Calculated properties

r²SCAN+rVV10 predicts that a film of Pt₆Si₅(001) [P2₁/m] on HfS₃(001) [P2₁/m] (remark: this method failed a lab check: work of separation) has an ideal work of separation of 0.84 J/m^2.
r²SCAN+rVV10 gives a film of CaSO₄(100) [Cmcm] on Ba₂ZnN₂(101) [I4/mmm] an ideal work of separation of 0.49 J/m^2, a shortest interatomic distance across the interface of 2.28 Å and an interface dipole barrier of 1.68 eV.
r²SCAN+rVV10 predicts that a film of Sr₂GeSe₄(100) [Ama2] on HfO₂(001) [P4₂/nmc] has an ideal work of separation of 0.56 J/m^2, a shortest interatomic distance across the interface of 2.45 Å and an interface dipole barrier of -1.50 eV.
r²SCAN+rVV10 gives Ta(110) on NaF(001) (rock salt structure) (remark: this method failed a lab check: a work of adhesion's change between two substrates) an ideal work of separation of 0.42 J/m^2, an effective work of adhesion min(W_sep, 2γ_metal) of 0.42 J/m^2 and an equilibrium wetting angle θeq of 148 deg.
r²SCAN+rVV10 predicts that a film of Rb₂ZnCl₄(010) [Pnma] on RbYS₂(101̄4) [R3̄m] has an ideal work of separation of 0.33 J/m^2, a shortest interatomic distance across the interface of 2.85 Å and an interface dipole barrier of 0.19 eV.
r²SCAN+rVV10 predicts that the NiSi(210) (MnP type)–Ti(0001) interface (remark: this method failed its lab check) has an ideal work of separation of 4.16 J/m^2, an effective work of adhesion min(W_sep, 2γ_metal) of 4.16 J/m^2 and an equilibrium wetting angle θeq of 43 deg.
r²SCAN+rVV10 gives a film of CdCN₂(011̄2) [R3̄m] on YAlO₃(001) [Pnma] an ideal work of separation of 1.56 J/m^2, a shortest interatomic distance across the interface of 2.19 Å and an interface dipole barrier of -0.59 eV.
r²SCAN+rVV10 gives a film of Sb(0001) [R3̄m] on PbS(111) [Fm3̄m] (remark: this method failed a lab check: work of separation) an ideal work of separation of 0.355 J/m^2.
r²SCAN+rVV10 predicts that a film of InN(101̄0) [P6₃mc] on AlN(101̄0) [P6₃mc] has an ideal work of separation of 1.92 J/m^2, a shortest interatomic distance across the interface of 1.55 Å and an interface dipole barrier of 0.315 eV.
r²SCAN+rVV10 gives a film of Hf(0001) [P6₃/mmc] on Al(111) [Fm3̄m] an ideal work of separation of 3.36 J/m^2, a shortest interatomic distance across the interface of 2.72 Å and a ΔΦ (film relative to the substrate) of 0.512 eV.
r²SCAN+rVV10 predicts that the Ti-terminated Ti₂AlN(0001) (211 MAX type)–Nb(110) interface (remark: this method failed its lab check) has an ideal work of separation of 4.77 J/m^2, an effective work of adhesion min(W_sep, 2γ_metal) of 4.77 J/m^2 and an equilibrium wetting angle θeq of 22 deg.
r²SCAN+rVV10 gives the Ti₂N(110) (anti-rutile type)–Sr(111) interface an ideal work of separation of 1.62 J/m^2, an effective work of adhesion min(W_sep, 2γ_metal) of 0.859 J/m^2, an equilibrium wetting angle θeq of 0 deg and a separation between the metal and substrate slabs of 2.29 Å.
r²SCAN+rVV10 predicts that Pb(111) on SnO2(110) (rutile structure) (remark: this method failed a lab check: a work of adhesion's change between two substrates) has an ideal work of separation of 1.08 J/m^2, an effective work of adhesion min(W_sep, 2γ_metal) of 0.93 J/m^2 and an equilibrium wetting angle θeq of 0 deg.
r²SCAN+rVV10 gives a film of NiAs(101̄0) [P6₃/mmc] on TbZn(110) [Pm3̄m] an ideal work of separation of 3.17 J/m^2, a shortest interatomic distance across the interface of 2.56 Å and a ΔΦ (film relative to the substrate) of 1.37 eV.
r²SCAN+rVV10 gives a film of NdSb(100) [Fm3̄m] on LaBi(100) [Fm3̄m] an ideal work of separation of 1.37 J/m^2, a shortest interatomic distance across the interface of 3.23 Å and a ΔΦ (film relative to the substrate) of 0.194 eV.
r²SCAN+rVV10 gives Fm-3m HfC(100) on Fm-3m Cu(100), fit 2 an ideal work of separation of 2.60 J/m^2, a shortest interatomic distance across the interface of 2.02 Å and a ΔΦ (film relative to the substrate) of -0.322 eV.
r²SCAN+rVV10 gives Pd(111) on Pt2Si(101) (ThH2 structure) an ideal work of separation of 3.07 J/m^2, an effective work of adhesion min(W_sep, 2γ_metal) of 3.07 J/m^2, an equilibrium wetting angle θeq of 51 deg and a separation between the metal and substrate slabs of 1.64 Å.
r²SCAN+rVV10 gives a film of Ni(100) [Fm3̄m] on Rh₂P(100) [Fm3̄m] an ideal work of separation of 4.71 J/m^2, a shortest interatomic distance across the interface of 2.46 Å and a ΔΦ (film relative to the substrate) of 0.35 eV.
r²SCAN+rVV10 gives a film of KMgF₃(100) [Pm3̄m] on PbTiO₃(100) [Pm3̄m] an ideal work of separation of 1.63 J/m^2, a shortest interatomic distance across the interface of 2.08 Å and an interface dipole barrier of -2.02 eV.
r²SCAN+rVV10 predicts that a film of MoP(0001) [P6̄m2] on LaZn₅(0001) [P6/mmm] has an ideal work of separation of 4.09 J/m^2, a shortest interatomic distance across the interface of 2.66 Å and a ΔΦ (film relative to the substrate) of -0.449 eV.
r²SCAN+rVV10 gives a film of CaAg(001) [Cmcm] on HfIr₃(100) [Pm3̄m], lattice match 3 an ideal work of separation of 3.28 J/m^2, a shortest interatomic distance across the interface of 2.73 Å and a ΔΦ (film relative to the substrate) of -2.02 eV.
r²SCAN+rVV10 gives the GaN(101̄0) (wurtzite type)–Pt₃Sn(111) interface (remark: this method failed its lab check) an ideal work of separation of 2.30 J/m^2, an effective work of adhesion min(W_sep, 2γ_metal) of 2.30 J/m^2 and an equilibrium wetting angle θeq of 70 deg.
r²SCAN+rVV10 gives a film of YbHg(110) [Pm3̄m] on Y₂MoO₆(100) [C2/c] (remark: this method failed a lab check: work of separation) an ideal work of separation of 1.57 J/m^2.
r²SCAN+rVV10 predicts that P-1 In4Sn3O12(001) on P63/mmc InSe(0001) has an ideal work of separation of 0.319 J/m^2, a shortest interatomic distance across the interface of 2.88 Å and an interface dipole barrier of 0.485 eV.